{"formula": "UFe3B2 (uranium iron boride)", "sg": "P6/mmm", "xc": "r2SCAN", "unit cell volume [Å³]": 65.28, "number of atoms in the cell": 6}
{"formula": "Rb-Sr-Pd-Tl compound Rb3Sr2Pd10Tl5", "sg": "C2/m", "xc": "r2SCAN", "unit cell volume (Z = 2) [Å³]": 1079}
{"formula": "Zn-Al compound Zn7Al", "sg": "Fm-3m", "xc": "r2SCAN", "conventional cell volume (32 atoms) [Å³]": 467.0}
{"formula": "V-Ru compound VRu3", "sg": "P63/mmc", "xc": "optB88-vdW", "cell volume (Z = 2) [Å³]": 110.3}
{"formula": "Ca2SnPb3Te6 (calcium tin lead telluride)", "sg": "C2", "xc": "LDA", "cell volume (24 atoms) [Å³]": 754.6}
{"formula": "Ba2CaWO6 (barium calcium tungstate)", "sg": "I4/m", "xc": "PBEsol", "cell volume [Å³]": 293.1, "number of formula units Z": 2}
{"formula": "rock-salt rubidium hydride", "sg": "Fm-3m", "xc": "WC", "conventional cell volume [Å³]": 209.2, "number of atoms in the cell": 8, "volume per atom [Å³]": 26.15}
{"formula": "CuBi2VO6 (copper bismuth vanadium oxide)", "sg": "C2/m", "xc": "HSE06", "remark": "doubtful: a missing or small moment may come from starting with too little spin, or none", "unit cell volume (20 atoms) [Å³]": 251.5}
{"formula": "MoTcN (molybdenum technetium nitride)", "sg": "P4/nmm", "xc": "PBEsol", "volume of the unit cell (Z = 2) [Å³]": 68.40}
{"formula": "HfN2 (hafnium dinitride)", "sg": "P63/mmc", "xc": "r2SCAN+D4", "unit cell volume [Å³]": 80.40, "number of atoms in the cell": 6}
{"formula": "Zn4SeTe2S", "sg": "Cm", "xc": "r2SCAN", "volume of the unit cell (16 atoms) [Å³]": 395.4}
{"formula": "CaSb2S4", "sg": "C2/m", "xc": "r2SCAN+rVV10", "cell volume (14 atoms) [Å³]": 397.6, "volume per atom [Å³]": 28.40}
{"formula": "Fe-Sn compound Fe13Sn3", "sg": "Pm-3m", "xc": "r2SCAN", "volume of the unit cell [Å³]": 213.6, "number of atoms in the cell": 16}
{"formula": "Li2InGaSi2Te2Se6", "sg": "P1", "xc": "r2SCAN+rVV10", "unit-cell volume [Å³]": 377.6, "number of formula units Z": 1, "volume per atom [Å³]": 26.97}
{"formula": "ZrSiO4 (zirconium silicate)", "sg": "F-43m", "xc": "PET-MAD-S 1.6 (machine-learned potential)", "cell volume V (24 atoms) [Å³]": 556.3}
{"formula": "Mn-Pt compound Mn3Pt", "sg": "P-4m2", "xc": "r2SCAN", "unit-cell volume (Z = 1) [Å³]": 58.28}
{"formula": "TaTiSiGe", "sg": "Pm", "xc": "SevenNet-0 (machine-learned potential)", "cell volume (8 atoms) [Å³]": 125.8}
{"formula": "In2ClI", "sg": "Amm2", "xc": "rVV10", "unit cell volume [Å³]": 276.3, "number of atoms in the cell": 8}
{"formula": "Sr2RuPt3Si4 (strontium ruthenium platinum silicide)", "sg": "P-4m2", "xc": "PET-OMat-S (machine-learned potential)", "volume of the unit cell [Å³]": 183.2, "number of formula units Z": 1, "volume per atom [Å³]": 18.32}
{"formula": "Sn3Hf3P5N3", "sg": "P-6", "xc": "PBEsol", "cell volume V (14 atoms) [Å³]": 319.6}
{"formula": "vacancy-ordered double perovskite cesium tellurium iodide", "xc": "PBEsol", "cell volume [Å³]": 1564, "number of formula units Z": 4, "volume per atom [Å³]": 43.45}
{"formula": "Ca15PoS14", "sg": "P-3m1", "xc": "r2SCAN", "unit cell volume (30 atoms) [Å³]": 712.2, "volume per atom [Å³]": 23.74}
{"formula": "Pd4InSb3", "sg": "Imm2", "xc": "r2SCAN+rVV10", "cell volume V [Å³]": 321.4, "number of atoms in the cell": 16}
{"formula": "WMoO6 (tungsten molybdenum oxide)", "sg": "Pmn21", "xc": "vdW-DF2", "volume of the unit cell [Å³]": 221.1, "number of formula units Z": 2}
{"formula": "Mn3Ge (manganese germanide)", "sg": "I4/mmm", "xc": "r2SCAN", "remark": "not the ground state; doubtful: it relaxed to a cell whose proportions differ from the given one's by over 8%", "volume of the unit cell [Å³]": 112.8, "number of formula units Z": 2}
{"formula": "KSr2Ni2O6 (potassium strontium nickel oxide)", "sg": "C2/c", "xc": "r2SCANh", "cell volume V [Å³]": 557.9, "number of atoms in the cell": 44}
{"formula": "PaTe (protactinium telluride)", "sg": "Pm-3m", "xc": "r2SCAN+rVV10", "unit cell volume (Z = 1) [Å³]": 53.20, "volume per atom [Å³]": 26.60}
{"formula": "In5PSb4", "sg": "R3m", "xc": "PBE", "volume of the unit cell (hexagonal axes) [Å³]": 1033, "number of atoms in the cell": 30}
{"formula": "BaHf2F10", "sg": "C2/c", "xc": "r2SCAN", "volume of the unit cell (52 atoms) [Å³]": 789.9}
{"formula": "double perovskite barium magnesium tungstate", "sg": "Fm-3m", "xc": "PBEsol", "conventional cell volume (Z = 4) [Å³]": 525.9}
{"formula": "La2Pt2SbP", "sg": "P3m1", "xc": "PET-OMat-S (machine-learned potential)", "unit cell volume [Å³]": 141.6, "number of formula units Z": 1}
{"formula": "Fe-Pt-Ga compound Fe7Pt4Ga", "sg": "Pmmm", "xc": "r2SCAN", "volume of the conventional unit cell (12 atoms) [Å³]": 162.0}